formula & space group & functional & result \\
\hline
Y$_4$SiPS$_2$ & #10 & r2SCAN & distance to the convex hull 15 meV/atom; cohesive energy of the solid 5.68 eV per atom; N(E$_F$) 0.21 per eV per atom; bare linear specific-heat coefficient γ$_b$ 4.00 mJ/(mol K²); D$_{calc}$ 4.36 g/cc \\
Sr4Ag & Pm-3m & r2SCAN & distance to the convex hull 33 meV/atom; cohesive energy of the solid 2.10 eV per atom; N(E$_F$) 0.79 per eV per atom; bare linear specific-heat coefficient γ$_b$ 9.30 mJ/(mol K²); D$_{calc}$ 3.05 g/cc \\
AlCu$_2$MgLa & #119 & r2SCAN & distance to the convex hull 65 meV/atom; cohesive energy of the solid 3.65 eV per atom; N(E$_F$) 0.88 per eV per atom; bare linear specific-heat coefficient γ$_b$ 10.45 mJ/(mol K²); D$_{calc}$ 5.33 g/cc \\
Pt$_2$IrRh$_2$Ni$_2$ & #12 & r2SCAN & distance to the convex hull 80 meV/atom; cohesive energy of the solid 5.53 eV per atom; N(E$_F$) 1.22 per eV per atom; bare linear specific-heat coefficient γ$_b$ 20.09 mJ/(mol K²); D$_{calc}$ 15.84 g/cc; spin-orbit-corrected formation energy per atom -0.012 eV per atom \\
Ni$_9$Ti$_2$As & #123 & r2SCAN & distance to the convex hull 26 meV/atom; cohesive energy of the solid 4.86 eV per atom; N(E$_F$) 0.35 per eV per atom; bare linear specific-heat coefficient γ$_b$ 10.1 mJ/(mol K²); D$_{calc}$ 8.54 g/cc \\
Cu$_4$EuBa$_2$LiO$_8$ & #38 & r2SCAN & distance to the convex hull 40 meV/atom; cohesive energy of the solid 4.68 eV per atom; N(E$_F$) 0.31 per eV per atom; bare linear specific-heat coefficient γ$_b$ 11.7 mJ/(mol K²); D$_{calc}$ 6.30 g/cc \\
Pu$_2$I$_5$ & #15 & r²SCAN+U & distance to the convex hull 29 meV/atom; N(E$_F$) 1.15 per eV per atom; bare linear specific-heat coefficient γ$_b$ 18.90 mJ/(mol K²); D$_{calc}$ 6.85 g/cc; DOS(E$_F$) (with SOC) 1.21 per eV per atom \\
In$_5$Zr$_2$ & #127 & r2SCAN & distance to the convex hull 0.0 meV/atom; cohesive energy of the solid 3.70 eV per atom; N(E$_F$) 0.52 per eV per atom; bare linear specific-heat coefficient γ$_b$ 8.61 mJ/(mol K²); D$_{calc}$ 7.57 g/cc \\
NiBiPoO$_6$ & #163 & r²SCAN+U & distance to the convex hull 74 meV/atom; N(E$_F$) 0.05 per eV per atom; bare linear specific-heat coefficient γ$_b$ 1.17 mJ/(mol K²); D$_{calc}$ 8.17 g/cc; spin-orbit-corrected formation energy per atom -0.863 eV per atom \\
CoYP & #187 & r2SCAN & distance to the convex hull 174 meV/atom; cohesive energy of the solid 5.15 eV per atom; N(E$_F$) 0.65 per eV per atom; bare linear specific-heat coefficient γ$_b$ 4.56 mJ/(mol K²); D$_{calc}$ 5.83 g/cc \\
Al$_2$Zn$_2$Li$_5$ & #164 & r2SCAN & distance to the convex hull 2 meV/atom; cohesive energy of the solid 2.21 eV per atom; N(E$_F$) 0.26 per eV per atom; bare linear specific-heat coefficient γ$_b$ 5.58 mJ/(mol K²); D$_{calc}$ 2.68 g/cc \\
Rh$_3$MnSr$_2$As$_4$ & #115 & r2SCAN & distance to the convex hull 76 meV/atom; cohesive energy of the solid 4.29 eV per atom; N(E$_F$) 0.54 per eV per atom; bare linear specific-heat coefficient γ$_b$ 12.8 mJ/(mol K²); D$_{calc}$ 7.25 g/cc \\